DFT results

[DFT (PBE)] L12 Mg3In: conventional cell volume = 90.99 Å³, number of atoms in the cell = 4, volume per atom = 22.75 Å³
[DFT (PBEsol)] Ca3Au2Hg2Sb4 (P-3m1): unit cell volume (Z = 1) = 287.5 Å³
[r2SCAN+D3(BJ)] V2CAsP (P2/m): volume of the conventional unit cell (10 atoms) = 121.2 Å³, volume per atom = 12.12 Å³
[r2SCAN meta-GGA] TaNiPt6 (Fmmm): unit cell volume (32 atoms) = 479.0 Å³
[rev-vdW-DF2] VSe2H (R3m): cell volume V (hexagonal axes) = 180.1 Å³, number of formula units Z = 3
[r2SCAN meta-GGA] Ni4Au2Cu3 (C2/m): unit cell volume (18 atoms) = 222.5 Å³
[r2SCAN meta-GGA] SnAsO4F (C2/m): volume of the unit cell = 398.6 Å³, number of formula units Z = 4
[PBE0] sodium orthostannate (P-1): volume of the unit cell = 269.5 Å³, number of formula units Z = 2
[DFT-LDA] KMgSb (P4/nmm): volume of the conventional unit cell = 177.8 Å³, number of formula units Z = 2
[r2SCAN meta-GGA] KMgBO3 (P213): conventional cell volume = 314.2 Å³, number of formula units Z = 4
[r2SCAN meta-GGA] RhZrNb2Se6 (P6322): unit cell volume (Z = 2) = 413.4 Å³, volume per atom = 20.67 Å³
[DFT (PBE)] sodium aluminum molybdate (P2): conventional cell volume (12 atoms) = 134.7 Å³, volume per atom = 11.23 Å³